SrMnGa in P4/nmm by SevenNet-0 (machine-learned potential) → cell volume V (6 atoms) 150.0 Å³
orthorhombic TaHfSi in Ima2 by DFT-r2SCAN → cell volume V 205.5 Å³, number of atoms in the cell 12
tetragonal InNbTa in I4mm by DFT-PBEsol → cell volume V (6 atoms) 112.8 Å³, volume per atom 18.80 Å³
orthorhombic CdCuAsO4 in Cmcm by DFT-r2SCAN → cell volume V 350.3 Å³, number of formula units Z 4, volume per atom 12.51 Å³
trigonal CuAu3Pd in P3m1 by PET-OMat-S (machine-learned potential) → cell volume V 93.13 Å³, number of formula units Z 1
monoclinic HfSi3C2Ge2 in Pm by PET-OMat-S (machine-learned potential) → cell volume V (8 atoms) 121.9 Å³
monoclinic V2ZrMnO8 in C2/m by r2SCAN+U → cell volume V (Z = 2) 323.0 Å³, volume per atom 13.46 Å³
Na2SrSe2 in P-3m1 by PBEsol+D3(BJ) → cell volume V (Z = 1) 129.5 Å³, volume per atom 25.89 Å³
orthorhombic ZrAg2K2S4 in C222 by DFT-r2SCAN → cell volume V (18 atoms) 479.3 Å³
BaTmFe4O7 in P1 by PBE+U → cell volume V 184.9 Å³, number of atoms in the cell 13
monoclinic PuCe2N2Se2 in C2/m by DFT-r2SCAN → cell volume V (14 atoms) 303.9 Å³
triclinic ZrCu2Cs2Te4 in P1 by DFT-r2SCAN → cell volume V 646.8 Å³, number of atoms in the cell 18
tetragonal CuK2Cl4 in P42/mnm by r2SCAN+U → cell volume V (Z = 2) 412.7 Å³, volume per atom 29.48 Å³
Ag2SiO3 in P212121 by r2SCANh → cell volume V 321.4 Å³, number of atoms in the cell 24
zinc-blende ZnS by DFT-PBEsol → cell volume V 153.8 Å³, number of atoms in the cell 8
Ta3Cr in P4/mmm by r2SCAN+SOC → cell volume V 65.57 Å³, number of atoms in the cell 4